First-principles data

We ran DFT-PBEsol on C3Ta2V (P4/mmm) and found that its unit cell volume (12 atoms) is 124.1 Å³ and its volume per atom is 10.35 Å³.

When CsYCdI6 (P312) is calculated with PET-OMAD-S+D3(BJ) (machine-learned potential) (remark: doubtful: it relaxed to a cell whose proportions differ from the given one's by over 8%), the conventional cell volume is 386.4 Å³ and the number of atoms in the cell is 9.

When BaPdSi3 (I4mm) is calculated with DFT-r2SCAN, the volume of the unit cell (Z = 2) is 199.5 Å³.

We ran DFT-r2SCAN on MoRhW6 (Cmmm) and found that its conventional cell volume (Z = 2) is 250.1 Å³.

We ran r²SCAN+rVV10 on IrSe2F (R3m) and found that its unit cell volume (hexagonal axes) is 244.0 Å³ and its number of formula units Z is 3.

When Li3Ni2In3O8 (F222) is calculated with r²SCAN+U, the unit cell volume (64 atoms) is 661.8 Å³.

When Y2Cu5Zn5 (Pmmm) is calculated with DFT-r2SCAN, the cell volume is 186.2 Å³ and the number of atoms in the cell is 12.

We ran PET-OMat-S+D3(BJ) (machine-learned potential) on cubic mercury telluride (F-43m) and found that its cell volume V (8 atoms) is 281.4 Å³.

We ran MACE-MPA-0 (machine-learned potential) on Hg2P3SbSn2 (C2) and found that its volume of the unit cell (16 atoms) is 444.6 Å³.

We ran PBE+D3(BJ) on BiAlO3 (P4mm) and found that its unit-cell volume (Z = 1) is 59.03 Å³ and its volume per atom is 11.81 Å³.

We ran PBE+D3(BJ) on Ta2Te3S (P3m1) and found that its unit cell volume is 142.4 Å³, its number of atoms in the cell is 6 and its volume per atom is 23.74 Å³.

We ran MACE-MPA-0 (machine-learned potential) on Li2TaVO6 (R-3) and found that its cell volume V (hexagonal axes) is 308.5 Å³ and its number of atoms in the cell is 30.